Computed values

compound	space group	functional	lowest optical phonon at the zone centre (negative if imaginary) [cm⁻¹]
TaCuGaAl	#47	N12	123.8